rhombohedral intermetallic FeCoPt2 [R3m] / PBEsol (remark: another spin order may be lower) / magnetic moment 5.07 μB per formula unit
BiSbBr2 [C2/m] / r2SCAN+rVV10 / total spin moment 0.00 μB per formula unit